Simulation summary

PBEsol+D3 run on ordered AlSe₀.₇₅S₀.₂₅ (P3m1) finished: unit cell volume = 186.7 Å³, number of atoms in the cell = 8
PET-OMat-S (machine-learned potential) run on half-Heusler CePtBi finished: unit cell volume = 323.5 Å³, number of atoms in the cell = 12
vdW-DF3-opt2 run on MgTe (Fm-3m) finished: unit-cell volume (8 atoms) = 209.9 Å³
r²SCAN run on MgZn₇Se₈ (F4̄3m) finished: volume of the conventional unit cell = 1482 Å³, number of formula units Z = 4, volume per atom = 23.16 Å³
PET-OMat-S (machine-learned potential) run on WRuIr₂O₈ (Cmmm) finished: unit cell volume (24 atoms) = 268.0 Å³
r²SCAN run on KBa (R3̄m) finished: unit cell volume (hexagonal axes) = 873.0 Å³, number of atoms in the cell = 12, volume per atom = 72.75 Å³
GGA-PBEsol run on V3Sn (P4/mmm) finished: conventional cell volume = 59.31 Å³, number of formula units Z = 1
r2SCAN+rVV10 run on SrPtIn (Pnma) finished: unit-cell volume (12 atoms) = 289.2 Å³, volume per atom = 24.10 Å³